DFT results

## Sr2Sc2O5 [C2/m], (010) surface, 6.2 Å slab
HSE06 hybrid DFT results
E_vac − E_CBM: 1.05 eV

## Fe5SiB2 [I4/mcm]
r2SCAN meta-GGA results
maximum phonon wavenumber: 639 1/cm
average phonon frequency: 320 1/cm
Debye temperature θD from the average phonon frequency: 613 K
largest phonon band gap: 77 1/cm
zero-point energy: 59.4 meV atom⁻¹
specific heat at constant volume at 298 K: 0.490 J/(g K)

## WCoPt6 [C2/m]
r2SCAN meta-GGA results
single-crystal elastic constant C46: -15.7 GPa

## MgNiIn4 [Cmcm]
r2SCAN+rVV10 results
width of the hyperbolic energy window: 0.00 eV
metric chroma (C*): 2
L*: 88
colour coordinate a*: 0.00
b* component in CIE L*a*b* color space: 2
minimum plasma energy over polarizations: 4.40 eV

## V6GeSi [Pm-3]
r2SCAN meta-GGA results
remark: the magnetic order is undecided
maximum atomic magnetic moment μ_max: 0.16 Bohr magnetons
magnetisation μ0M: 0.15 T
magnitude of the spin polarization at the Fermi level: 43 %
energy of the lowest non-ferromagnetic order relative to the ferromagnetic state: 4 meV per magnetic atom

## Tl2Mn2SbSe6 [C2/m]
r2SCAN+rVV10 results
centroid of the occupied Sb 5s PDOS (EF = 0): -8.92 eV
occupation n_5p per Sb atom: 2.5
occupation n_4p per Se atom: 4.6
centroid of the occupied Se 4p PDOS (EF = 0): -3.00 eV

## alpha-GeTe [R3m], Si on Ge's site, in the growth that favours it most
r2SCAN+rVV10 with HSE06 band edges results
E_f(q = 0, EF = E_VBM): 0.69 eV
E_f(q = -1, EF = E_VBM): 1.74 eV
E_f(q = -2, EF = E_VBM): 2.64 eV

## MoCo2IrSi5 [Cm]
r2SCAN meta-GGA results
theoretical E_gap: 0.00 eV

## Hf6Ta3Sn4C6 [P-3m1]
r2SCAN meta-GGA results
formation energy: -0.74 eV atom⁻¹

## Ca3W2N6 [I4/mmm], n-type carriers
HSE06 + SOC results
maximum S²σ/τ at 600 K: 1.5 ×10¹⁰ W/(m K² s)
maximum S²σ/τ at 900 K: 3.0 ×10¹⁰ W/(m K² s)

## Pu2AsON [P3m1]
HSE06 hybrid DFT results
theoretical bandgap Eg for a single spin orientation: 1.63 eV

## CsCeSn2Br8 [P-1]
r2SCAN+U results
average volume per atom: 40.2 Å³/atom

## SrY2InO [P4/mmm]
r2SCAN meta-GGA results
average atomic basin volume of strontium from Bader analysis: 18.6 Å³
average atomic basin volume of yttrium from Bader analysis: 19.5 Å³
average atomic basin volume of indium from Bader analysis: 45.8 Å³
average atomic basin volume of oxygen from Bader analysis: 14.1 Å³

## Ca4Te3S [P2/c]
r2SCAN+rVV10 results
energy offset between the first and second valence bands: 0.01 eV

## RbFeO6I [P312], at 5 GPa
DFT (PBEsol) results
average volume per atom: 14.4 Å³/atom

## Ba3ThSe5S2 [Imm2], oxygen atom occupying a sulfur lattice site
r2SCAN+rVV10 with HSE06 band edges results
remark: further charges may be stable
unpaired electron number in the q = +1 state: 1
unpaired electron number in the q = 0 state: 0.00

## InTi4N3 [P6_3/mmc]
HSE06 hybrid DFT results
theoretical E_gap: 0.00 eV

## Tl3Pr2TmTe6 [C2/m]
HSE06 hybrid DFT results
remark: 4f levels left out
theoretical minimum vertical gap between the valence and conduction bands: 1.62 eV
theoretical Eg (with SOC): 0.82 eV
theoretical SOC-corrected minimum direct gap: 1.43 eV

## Sr2LaNbN4 [Pmn2_1], for T = 300 K
r2SCAN meta-GGA results
phonon frequency at which cumulative κ_lat reaches 50% of the total: 47 1/cm
phonon frequency at which cumulative κ_lat reaches 90% of the total: 125 1/cm

## YMg2Zn4 [Immm]
r2SCAN meta-GGA results
imaginary dielectric function ε2 (interband only) at 3 eV: 11
imaginary dielectric function ε2 (interband only) at 5 eV: 4.3

## Cu2MgSe2 [R-3m], n-type carriers
r2SCAN + SOC results
remark: The undoped crystal's own electrons and holes change the coefficient by 10 μV/K or more up to 10¹⁸ per cm³ at 900 K, and the second set's often at heavier doping and lower temperature too. Those values hang on the gap, and on giving electrons and holes the same relaxation time. r2SCAN usually makes a gap too narrow. HSE06 gives these bands a gap of 1.27 eV
maximum S²σ/τ at 300 K: 1.2 ×10¹⁰ W/(m K² s)
maximum S²σ/τ at 600 K: 3.4 ×10¹⁰ W/(m K² s)
maximum S²σ/τ at 900 K: 6.1 ×10¹⁰ W/(m K² s)

## Ba2YbTaO6 [Fm-3m]
r2SCAN shifted to the HSE06 gap results
static refractive index n(0): 1.87
ion-clamped dielectric constant: 3.50
index of refraction n for 589 nm light: 1.89
constringence: 66
direct absorption edge (α = 1 μm⁻¹): 5.02 eV
theoretical E_onset − Eg: 0.11 eV

## Rb2AuCl [Cmcm]
DFT (PBEsol) results
min. optical phonon freq. at Γ (imag. as negative): 23.47 1/cm

## Sr3CaPt2Pd [R3m]
vdW-DF-C09 results
near-Fermi-level density of states (DOS, window half-width ≈ 0.4 eV): 0.315 states/eV per atom
enthalpy of mixing ΔH_mix from the R-3m end members Ca4Pt2Pd and Sr4Pt2Pd: 17.75 meV atom⁻¹

## AgMn(PO4)2 [P-1]
HSE06 hybrid DFT results
largest absolute integrated magnetization in any Mn atomic sphere: 2.59 Bohr magnetons
largest absolute integrated magnetization in any Ag atomic sphere: 0.38 Bohr magnetons
largest absolute integrated magnetization in any O atomic sphere: 0.12 Bohr magnetons

## alpha-NaTiO(PO4), for T = 300 K
r2SCAN meta-GGA results
lattice contribution to the thermal conductivity: 2.7 W/m·K
phonon thermal conductivity of the isotopically pure crystal: 2.7 W/m·K
phonon thermal conductivity for a grain size of 100 nm: 2.4 W/m·K
lattice thermal diffusivity: 1.1 mm²/s
isochoric volumetric heat capacity: 2.52 MJ/(m³ K)
anharmonic linewidth/frequency (heat-capacity-weighted, %): 4.6

## ScCo6Ga5 [Cmmm]
r2SCAN meta-GGA results
resistivity–mean free path product along the worst axis: 36.4 ×10⁻¹⁶ Ω m²

## CaNbVO6 [P-1], P-1 order with 33% unlike pairs
r2SCAN meta-GGA results
remark: doubtful: two programs disagree under PBEsol
k at 193 nm: 1.138

## LiHg2GaS4 [I-42m]
TASK results
theoretical difference between the minimum direct gap and the fundamental gap with the TASK functional: 0.00 eV

## Y2MgSe4 spinel
r2SCAN + SOC results
900 K intrinsic carrier concentration: 2.1e+15 per cm³

## YNiRu2B [P4/mmm]
r2SCAN meta-GGA results
imaginary dielectric function ε2 (interband only) at 0.5 eV: 19
imaginary dielectric function ε2 (interband only) at 0.75 eV: 29
imaginary dielectric function ε2 (interband only) at 1 eV: 32
imaginary dielectric function ε2 (interband only) at 1.25 eV: 27
imaginary dielectric function ε2 (interband only) at 1.5 eV: 22
imaginary dielectric function ε2 (interband only) at 2 eV: 21

## K8TaMo7O24 [P4/mmm]
r2SCAN meta-GGA results
formation energy: -2.31 eV atom⁻¹